Compound	Symmetry	Method	Remark	Total spin moment [μB/formula unit]
Pt6TiV	P4/mmm	mBEEF	-	1.69
BaO3Rh	P63/mmc	DFT (r2SCAN)	the magnetic order is undecided	0.5
Fe2Co7Ni3	Cm	BEEF-vdW	another spin order may be lower	18.23
Heusler Ni2SnV	Fm-3m	OFR2	in its own antiferromagnetic order	0.00